Computed values

ZnAu2PtBa8 [#10] / r²SCAN / ρλ product along the least favorable axis: 48.3 ×10⁻¹⁶ Ω m² / degree of spin polarization of the current: -2 %
CoWY2Si2C [#8] / r²SCAN / ρλ product along the least favorable axis: 25.0 ×10⁻¹⁶ Ω m²
YCuGe [P63/mmc] / r²SCAN / ρλ product along the least favorable axis: 63.8 ×10⁻¹⁶ Ω m²
SnPd6Te [#123] / r²SCAN / ρλ product along the least favorable axis: 20.5 ×10⁻¹⁶ Ω m²
Sn4CuNi3Ca2 [#115] / r²SCAN / ρλ product along the least favorable axis: 23.3 ×10⁻¹⁶ Ω m²
HfZrFe10 [Pmmm] / r²SCAN / ρλ product along the least favorable axis: 16.1 ×10⁻¹⁶ Ω m² / degree of spin polarization of the current: 26 %
SnBi2Ag3Te6 [#12] / r2SCAN+rVV10 / ρλ product along the least favorable axis: 52.8 ×10⁻¹⁶ Ω m²
Pt4La2Si3Sb [#115] / r²SCAN / ρλ product along the least favorable axis: 23.3 ×10⁻¹⁶ Ω m²
Ru2SrSb2 [#139] / r²SCAN / ρλ product along the least favorable axis: 30.1 ×10⁻¹⁶ Ω m²
YRh2PdB [P4/mmm] / r²SCAN / ρλ product along the least favorable axis: 132 ×10⁻¹⁶ Ω m²
AlNbMn2 [#123] / r²SCAN / ρλ product along the least favorable axis: 15.4 ×10⁻¹⁶ Ω m² / degree of spin polarization of the current: 42 %
Zn2LaBaGe2 [#164] / r²SCAN / ρλ product along the least favorable axis: 120 ×10⁻¹⁶ Ω m²
PdIr2Y5 [#140] / r²SCAN / ρλ product along the least favorable axis: 31.0 ×10⁻¹⁶ Ω m² / degree of spin polarization of the current: 7 %
Pt10YSr [#47] / r²SCAN / ρλ product along the least favorable axis: 14.5 ×10⁻¹⁶ Ω m²
Au2La5 [#15] / r²SCAN / ρλ product along the least favorable axis: 34.6 ×10⁻¹⁶ Ω m²
In4Au2Ba3 [#12] / r²SCAN / ρλ product along the least favorable axis: 44.7 ×10⁻¹⁶ Ω m²